First-principles data

| Formula | Space group | Theory | Result |
|---|---|---|---|
| AuCu3-type ScIn₃ | - | GGA-PBEsol | volume of the unit cell 88.43 Å³; number of atoms in the cell 4 |
| Ni₃Sc₂S₂ | #166 | GGA-PBE | unit cell volume (hexagonal axes, 21 atoms) 320.1 Å³ |
| LaCoIrP₂ | #119 | r²SCAN | unit-cell volume (10 atoms) 171.1 Å³ |
| MgPd₆Zn₅ | #65 | GGA-PBEsol | volume of the unit cell (24 atoms) 334.7 Å³ |
| PO₂ | #14 | r2SCAN+rVV10 | unit-cell volume 147.0 Å³; number of atoms in the cell 12 |
| Sr₃RhSn₃ | #12 | r²SCAN | unit-cell volume 850.6 Å³; number of formula units Z 4; volume per atom 30.38 Å³ |
| PuGe₃ | #221 | r²SCAN | conventional cell volume (Z = 1) 77.16 Å³ |
| Mn₂Fe₂Co | #69 | PET-OMat-S (machine-learned potential) | unit cell volume 223.4 Å³; number of formula units Z 4; volume per atom 11.17 Å³ |
| Sc3B | Cmcm | r²SCAN | volume of the unit cell (16 atoms) 308.3 Å³; volume per atom 19.27 Å³ |
| In₂Ga₃As₃Sb₂ | #160 | PET-OMat-S (machine-learned potential) | unit cell volume (hexagonal axes) 861.1 Å³; number of formula units Z 3 |
| CaCuO₂ | #63 | GGA-PBE | unit-cell volume (Z = 4) 210.7 Å³ |
| 3R-LaCuO₂ | - | vdW-DF | volume of the unit cell (hexagonal axes, 12 atoms) 231.3 Å³ |